Simulation summary

| Crystal | Symmetry | Method | Isochoric heat capacity (50 K) [J/(mol K)] | Isochoric heat capacity (100 K) [J/(mol K)] | Isochoric heat capacity (200 K) [J/(mol K)] | Isochoric heat capacity (298 K) [J/(mol K)] | Isochoric heat capacity (600 K) [J/(mol K)] | Isochoric heat capacity (1000 K) [J/(mol K)] |
|---|---|---|---|---|---|---|---|---|
| orthorhombic SrGa₄O₇ | Pmn2₁ | DFT (r2SCAN) | 50 | 109 | 181 | 226 | 275 | 290 |